First-principles data

When chalcopyrite zinc silicon arsenide is calculated with HSE06, the net magnetic moment is 0.00 μB per formula unit.
We ran r2SCAN on BiSrNaF$_6$ (space group P3) and found that its net magnetic moment is 0.00 μB/formula unit.
When V$_2$Zr$_3$N$_5$ (space group Immm) is calculated with r2SCAN (remark: another spin order may be lower), the total spin moment is 4.47 μB/formula unit.
We ran PBE on AlMnLa$_2$O$_6$ (space group R-3) (remark: another spin order may be lower) and found that its total magnetic moment is 4.0 μB per formula unit.